Simulation summary

compound & system & theory & transition level ε(+/0) measured from the VBM [eV] & transition level ε(+/0) measured down from the CBM [eV] & transition level ε(0/-) measured from the VBM [eV] & transition level ε(0/-) measured down from the CBM [eV] & experimental value \\
\hline
wurtzite gallium mononitride & Fe dopant on a Ga site (Fe$_{\mathrm{Ga}}$) & HSE06 & 0.05 & 3.15 & 2.72 & 0.47 & GaN (P63mc): defect level below the conduction band 0.58 eV (for Fe, acceptor, Ga site, trap E3, DLTS activation energy); GaN (wurtzite, P63mc): defect level below the conduction band 0.7 eV (for Fe, deep acceptor) \\